Compound, Space group, System, Theory, Remark, Result
cubic Y2O3, Ia-3, interstitial oxygen next to interstitial oxygen, HSE, -, E(2+/+) - E_VBM 0.40 eV; E_CBM - E(2+/+) 5.26 eV; E(+/0) - E_VBM 0.90 eV; E_CBM - E(+/0) 4.76 eV; E(0/2−) - E_VBM 1.92 eV; E_CBM - E(0/2−) 3.74 eV
BaAgScSe3, P21/m, silver vacancy defect, DD-RSH-CAM, -, E(0/−) - E_VBM 0.03 eV; E_CBM - E(0/−) 1.72 eV
InGaZnO4, P2/m, "hafnium atom occupying an indium lattice site next to a zinc vacancy defect, atomically ordered alloy", HSE, the host may rearrange around Hf_In–v_Zn(+2); a lower state of Hf_In–v_Zn(+2) may be missing; the host may rearrange around Hf_In–v_Zn(+1), E(2+/+) - E_VBM 0.31 eV; E_CBM - E(2+/+) 2.67 eV
LaYTe3, Cmcm, magnesium atom occupying a lanthanum lattice site, HSE, -, E(0/−) - E_VBM 0.02 eV; E_CBM - E(0/−) 0.55 eV
ZnBr2, I41/acd, "bromine vacancy defect, 32g (0.01, -0.0, 0.88)", r2SCAN+rVV10 with HSE06 band edges, -, E(+/−) - E_VBM 2.74 eV; E_CBM - E(+/−) 1.77 eV
LaZnPO, P4/nmm, sulfur atom occupying a phosphorus lattice site, HSE, -, E(+/0) - E_VBM 1.43 eV; E_CBM - E(+/0) 0.00 eV
ilmenite-type ZnTiO3, -, niobium atom occupying a titanium lattice site, HSE, -, E(+/0) - E_VBM 4.05 eV; E_CBM - E(+/0) 0.83 eV; E(0/−) - E_VBM 4.36 eV; E_CBM - E(0/−) 0.52 eV
wurtzite GaN, P63mc, carbon atom occupying a nitrogen lattice site next to a calcium atom occupying a gallium lattice site, r²SCAN, C_N–Ca_Ga(+4) may not be converged, E(4+/2+) - E_VBM 0.07 eV
"glassy O-Sr-Ti (20 at.% Sr and 20 at.% Ti, balance O)", -, "hydrogen at an interstitial site, site-to-site average", HSE, this method failed its lab check; a learned potential made the glass; the carrier often lies away from the defect, E(+/0) - E_VBM 3.83 eV; E_CBM - E(+/0) 0.97 eV; E(0/−) - E_VBM 3.89 eV; E_CBM - E(0/−) 0.91 eV
CuZnGaSe3, Cm, Si on Ga's site, HSE, -, E(+/0) - E_VBM 1.18 eV; E_CBM - E(+/0) 0.01 eV
beta-Ga2O3, -, gallium vacancy defect next to hydrogen at an interstitial site, HSE, v_Ga–H_i can rearrange into a lower defect, E(−/2−) - E_VBM 2.13 eV; E_CBM - E(−/2−) 2.05 eV
xenotime TbPO4, -, hydrogen at an interstitial site, r2SCAN with HSE06 band edges, 4f levels left out, E(+/−) - E_VBM 4.75 eV; E_CBM - E(+/−) 3.13 eV
C-type Sc2O3, -, fluorine atom occupying an oxygen lattice site next to a zirconium atom occupying a scandium lattice site, HSE, -, E(2+/+) - E_VBM 4.72 eV; E_CBM - E(2+/+) 0.98 eV; E(+/0) - E_VBM 4.78 eV; E_CBM - E(+/0) 0.91 eV; E(0/−) - E_VBM 5.50 eV; E_CBM - E(0/−) 0.20 eV
Li2GeO3, Cmc21, "carbon atom occupying an oxygen lattice site, Wyck. 4a, frac. coords. 0 0.37 0.86", HSE, further charges may be stable, E(4+/2+) - E_VBM 2.14 eV; E_CBM - E(4+/2+) 3.53 eV; E(2+/0) - E_VBM 2.28 eV; E_CBM - E(2+/0) 3.39 eV; E(0/−) - E_VBM 3.00 eV; E_CBM - E(0/−) 2.67 eV
bromellite (BeO), -, fluorine atom occupying an oxygen lattice site, HSE, -, E(+/−) - E_VBM 7.81 eV; E_CBM - E(+/−) 1.77 eV
amorphous HfO2, -, "H on O's site, mean over sites", HSE, this method failed its lab check; a learned potential made the glass; the carrier often lies away from the defect, E(+/−) - E_VBM 4.71 eV; E_CBM - E(+/−) 0.91 eV